First-principles data

Mg3Hg12RuS16 (I-43m, cubic) | r2SCANh | magnetic moment: 4.00 μB per formula unit
NaAgSe (P4/nmm, tetragonal) | DFT-r2SCAN | magnetic moment: 0.00 μB per formula unit